Computed values

AuGeTe (Pmn21); r2SCAN+rVV10; unit cell volume (6 atoms): 153.5 Å³